Computed values

With r2SCAN+rVV10, we obtain for rhombohedral thorium nitride chloride (space group R-3m) a net moment of 0.00 μB/formula unit.